DFT results

* CrAl2O5 (space group C2/c): r²SCAN + SOC spin magnetisation 0.32 T
* Co13Y3B2 (space group P6/mmm): r²SCAN + SOC spin magnetisation 0.88 T
* Co3Fe2Ca2C4 (space group Fmmm): r²SCAN + SOC spin magnetisation 0.08 T
* Co5Fe2Ge (space group Pbam): r²SCAN + SOC spin magnetisation 1.75 T
* CuCo2Sc3 (space group P4/mmm): r²SCAN + SOC spin magnetisation 0.13 T
* Ir2Co3 (space group R-3m): r²SCAN + SOC spin magnetisation 1.30 T
* Co6GeB2 (space group Immm): r²SCAN + SOC spin magnetisation 0.98 T
* VCr4CuSe8 (space group F-43m): r²SCAN + SOC spin magnetisation 0.56 T
* AlFe2Si (space group P4/mmm): r²SCAN + SOC spin magnetisation 0.11 T
* Co2MnHf (space group P4/mmm): r²SCAN + SOC spin magnetisation 1.08 T
* LuNi5 (space group P6/mmm): r²SCAN + SOC spin magnetisation 0.28 T
* ZrMoO4 (space group I41/amd): r²SCAN + SOC spin magnetisation 0.37 T